Simulation summary

Within r²SCAN+U, CsGdNiO3 [Cmcm] is found to have a hole effective mass along the c axis of 3.3 m_e, a hole effective mass along a of 5.1 m_e and a hole mass along the b-axis of 30 m_e.
6H-perovskite Ba3CaSb2O9 was studied in r²SCAN, where its hole mass along the b-axis equals 4.2 m_e, its hole effective mass at 4 degrees from the crystallographic a direction equals 7.6 m_e and its hole effective mass at 4° from the c* axis equals 14 m_e.
Na2Tl3GaBr6 [C2/m] was studied in r²SCAN+rVV10, where its hole mass along the b-axis equals 0.37 m_e, its hole effective mass along the c axis equals 0.38 m_e and its effective hole mass m_h along the reciprocal axis a* equals 43 m_e.
Rb3La2NdO6 [C2/m, monoclinic] was studied in r²SCAN, where its hole effective mass at 12 degrees from the crystallographic a direction equals 2.6 m_e, its hole mass along the b-axis equals 3.4 m_e and its hole effective mass at 12° from the c* axis equals 9.3 m_e.
ZrVBr6 [P-31m, trigonal] was studied in r²SCAN+U+rVV10, where its m_h* (ab plane) equals 19 m_e.